DFT results

[r2SCAN] barium zirconium oxide (Ba4Zr3O10) in #139, neutral missing O atom, site 4e at 0 0 0.21, O-rich: formation energy = 6.7 eV
[PET-OMat-S (machine-learned potential)] Sc6Sb3AsSe2 in C2/m, neutral Se-on-Sc antisite (site 1 of 2), 36-atom cell, from the pure elements: formation energy = 3.0 eV
[PBE0] tetragonal lanthanum vanadate, neutral missing O atom, O-rich: formation energy = 5.2 eV
[r2SCAN+D3(BJ)] Nb-Cu-Zn compound Nb2CuZn3 in #194, neutral missing Nb atom, 36-atom cell, from the pure elements: formation energy = 2.6 eV